Te impurity in 4-µm-thick silicon with a doping concentration of 6 × 10¹⁴ cm⁻³ by VASP (PBE, one k-point) => position of the first defect level above the top of the valence band 0.506 eV, energy of the last level below the conduction-band edge 0.382 eV, log10 dark current -16.5 A/cm²
1.9 micron thick silicon with a doping level of 2E14/cm³ and containing O-Ge centers by VASP (PBE, full mesh) => position of the first defect level above the top of the valence band 0.884 eV, energy of the last level below the conduction-band edge 0.270 eV, log10 dark current -19.0 A/cm²
8 micron thick silicon with a doping level of 3E14/cm³ and containing Se-Ga centers by VASP (PBE, full mesh) => position of the first defect level above the top of the valence band 0.792 eV, energy of the last level below the conduction-band edge 0.363 eV, log10 dark current -17.9 A/cm²